We ran r2SCAN on tetragonal Au₃Mg₅ in #140 and found that its 5d-projected electron count per Au site in the occupied bands is 9.8 and its mean energy of the filled gold 5d states measured from the Fermi level is -5.12 eV. When holes in monoclinic Sc₂CaSe₄ in #10 is calculated with r2SCAN with spin–orbit coupling (remark: The undoped crystal's own electrons and holes change the coefficient by 10 μV/K or more up to 10¹⁸ per cm³ at 900 K, and the second set's often at heavier doping and lower temperature too. Those values hang on the gap, and on giving electrons and holes the same relaxation time. r2SCAN usually makes a gap too narrow. HSE06 gives these bands a gap of 1.42 eV), the Seebeck coefficient at 300 K and a carrier concentration of 1e+18 cm⁻³ is 405 μV K⁻¹, the Seebeck coefficient at 300 K and a carrier concentration of 1e+19 cm⁻³ is 217 μV K⁻¹, the Seebeck coefficient at 300 K and a carrier concentration of 1e+20 cm⁻³ is 85 μV K⁻¹ and the Seebeck coefficient at 300 K and a carrier concentration of 1e+21 cm⁻³ is 33 μV K⁻¹. We ran r2SCAN on tetragonal Ir₄La₂AsP₃ in #115 and found that its (ρλ)_max (worst transport axis) is 39.7 ×10⁻¹⁶ Ω m². We ran r2SCAN+rVV10 on AgGaSnO2 in I212121 and found that its ρ_calc is 7.30 g/cm3, its E_compound − E_competing phases is 439 meV per atom, its cohesive energy Ec is 4.00 eV per atom and its electronic DOS g(EF) is 0.14 per eV per atom. When gamma-Ni₂SiO₄ (-0.8% (110) biaxial strain) is calculated with PBEsol, the lowest zone-center optical phonon frequency (negative if imaginary) is 161.4 cm^-1. When cuspidine-type Sr₄Si₂O₇F₂ is calculated with r2SCAN, the E_form is -3.5 eV per atom. We ran r2SCAN on LaScGa in P4/nmm and found that its magnetic moment per atom is 0.3 μB/atom. We ran SOGGA11 on trigonal Nb₃TiS₈ in #164 (-3% (0001) biaxial strain) and found that its theoretical bandgap is 0.0 eV. We ran r2SCAN+rVV10 on tetragonal SnCs₄S₄ in #137 and found that its energy above the convex hull is 14 meV per atom, its cohesive energy Ec is 3.37 eV per atom, its ρ_calc is 3.79 g/cm3 and its spin-orbit-corrected formation energy per atom is -1.275 eV per atom. When tetragonal Cd₃Pt in #139 is calculated with PBEsol, the atomic volume is 18 Å3/atom. We ran r2SCAN on tetragonal CdCu₂CaBa₂O₆ in #123 and found that its energy separation to the next valence band of the same spin is 0.00 eV. We ran r2SCAN on orthorhombic CuYS₂ in #62 and found that its √⟨u_a²⟩ of Y at 298 K is 0.090 Å, its rms displacement u_rms of Y along [010] at T = 298 K is 0.087 Å, its root mean square atomic displacement (Y, ∥ c, 298 K) is 0.096 Å, its √⟨u_a²⟩ of Cu at 298 K is 0.134 Å, its rms displacement u_rms of Cu along [010] at T = 298 K is 0.145 Å and its root mean square atomic displacement (Cu, ∥ c, 298 K) is 0.119 Å.